hexagonal chlorapatite Ca₅P₃O₁₂Cl | r2SCAN | bandgap pressure coefficient α_P: 51.7 meV/GPa | calculated dE_g/d ln V: -3.84 eV | calculated rate of change of the minimum vertical gap with the natural logarithm of volume: -3.79 eV | bulk modulus B: 74.3 GPa; vs observed: Ca5P3O12Cl (chlorapatite): bulk modulus 93 GPa
MgRuSn (I4mm) | r2SCAN | 4d orbital population per Ru atom (occupied states): 7.8 | barycentre of the filled part of the Ru 4d band referenced to the Fermi energy: -2.28 eV | 5s orbital population per Sn atom (occupied states): 1.5 | barycentre of the filled part of the Sn 5s band referenced to the Fermi energy: -8.09 eV | 5p orbital population per Sn atom (occupied states): 3.0 | barycentre of the filled part of the Sn 5p band referenced to the Fermi energy: -3.77 eV
ZnMg₂SeS₂ (Cmc2₁, no. 36) | r2SCAN | shear modulus G: 22.9 GPa | E-modulus: 61.0 GPa | Poisson ratio: 0.33 | D_calc: 3.13 g/cm³ | bulk modulus B: 61.3 GPa | elastic anisotropy (universal index): 0.12
Y4Zr3Ta4C8 (C2/m) | r2SCAN | mean atomic volume: 16.1 Å³ per atom